r2SCAN meta-GGA gives orthorhombic aluminum niobium oxide (AlNbO4) [#30] a distance to the next valence band of 0.30 eV.
r2SCAN meta-GGA predicts that monoclinic yttrium tantalum oxide (YTa3O9) [#11] has a distance to the next valence band of 0.00 eV.
r2SCAN+rVV10 predicts that orthorhombic PbRb2Br3Cl [#71] has a distance to the next valence band of 1.22 eV.
r2SCAN+rVV10 predicts that orthorhombic rubidium potassium mercury oxide (RbKHgO) [#44] has a distance to the next valence band of 0.80 eV.
r2SCAN meta-GGA predicts that triclinic Ge7Si25 [#1] has a distance to the next valence band of 0.00 eV.
r2SCAN+rVV10 predicts that trigonal ordered Mg0.5Zn0.5Te [#156] has a distance to the next valence band of 0.00 eV.
r2SCAN+rVV10 predicts that triclinic C11H20PPd [#2] has a distance to the next valence band of 0.36 eV.
r2SCAN+rVV10 predicts that orthorhombic InNaGeS4 [#63] has a distance to the next valence band of 0.03 eV.
r2SCAN+rVV10 predicts that K2CeSc2Se6 [C2/m] has a distance to the next valence band of 0.00 eV.
r2SCAN meta-GGA predicts that LiAgPtCl6 [P-31c] has a distance to the next valence band of 0.00 eV.
r2SCAN+rVV10 predicts that monoclinic SbXe2F9 [#9] has a distance to the next valence band of 0.00 eV.
r2SCAN meta-GGA gives monoclinic YSb3O9 [#11] a distance to the next valence band of 0.00 eV.
r2SCAN+rVV10 predicts that monoclinic C6H8Cl2N2O2Zn [#7] has a distance to the next valence band of 0.00 eV.
r2SCAN+rVV10 gives C12H8CdN2O3S2 [P-1] a distance to the next valence band of 0.01 eV.
r2SCAN meta-GGA predicts that rhombohedral Cd2YSbO6 [#146] has a distance to the next valence band of 0.00 eV.
r2SCAN+rVV10 predicts that cubic SrGe2S5 [#227] has a distance to the next valence band of 0.00 eV.